DFT results

tetragonal Zn₂InSb₂ (space group I4/mmm, no. 139)
functional: r2SCAN+rVV10
worst-axis resistivity scaling figure of merit ρ0 × λ: 29.8 ×10⁻¹⁶ Ω m²